Task: estimate the r2SCAN result for Rh9Y4Si5 in R-3m.
Answer: reflectance (450 nm) 49 %, reflectance (550 nm) 64 %, reflectance (633 nm) 63 % and reflectance (650 nm) 63 %

Task: estimate the r2SCAN result for Y2C in Fd-3m.
Answer: reflectance (450 nm) 29 %, reflectance (550 nm) 44 %, reflectance (633 nm) 37 % and reflectance (650 nm) 36 %

Task: estimate the r2SCAN result for CdCuPr in P-62m.
Answer: reflectance (450 nm) 51 %, reflectance (550 nm) 58 %, reflectance (633 nm) 56 % and reflectance (650 nm) 55 %

Task: estimate the r2SCAN result for Al3Cu2Ru in P4/mmm.
Answer: reflectance (450 nm) 48 %, reflectance (550 nm) 49 %, reflectance (633 nm) 56 % and reflectance (650 nm) 56 %

Q: What does r2SCAN give for Al3RuY2 in R-3m?
A: The reflectance (450 nm) is 50 %, the reflectance (550 nm) is 47 %, the reflectance (633 nm) is 57 % and the reflectance (650 nm) is 57 %.

Q: What does r2SCAN give for Rh2SbTe3 in Pm?
A: The reflectance (450 nm) is 52 %, the reflectance (550 nm) is 48 %, the reflectance (633 nm) is 47 % and the reflectance (650 nm) is 46 %.

Q: What does r2SCAN give for CuHf2Ge in P21/m?
A: The reflectance (450 nm) is 35 %, the reflectance (550 nm) is 45 %, the reflectance (633 nm) is 46 % and the reflectance (650 nm) is 47 %.

Task: estimate the r2SCAN result for AuMg5 in Cmmm.
Answer: reflectance (450 nm) 86 %, reflectance (550 nm) 83 %, reflectance (633 nm) 81 % and reflectance (650 nm) 80 %

Q: What does r2SCAN give for Pd2RhSc in P4/mmm?
A: The reflectance (450 nm) is 62 %, the reflectance (550 nm) is 49 %, the reflectance (633 nm) is 48 % and the reflectance (650 nm) is 49 %.

Task: estimate the r2SCAN result for IrLaGe in P213.
Answer: reflectance (450 nm) 47 %, reflectance (550 nm) 50 %, reflectance (633 nm) 51 % and reflectance (650 nm) 52 %

Q: What does r2SCAN give for Hf5InS8 in C2/m?
A: The reflectance (450 nm) is 24 %, the reflectance (550 nm) is 21 %, the reflectance (633 nm) is 27 % and the reflectance (650 nm) is 30 %.

Q: What does r2SCAN give for Pt2La3Si2N3 in I4/mmm?
A: The reflectance (450 nm) is 30 %, the reflectance (550 nm) is 31 %, the reflectance (633 nm) is 27 % and the reflectance (650 nm) is 26 %.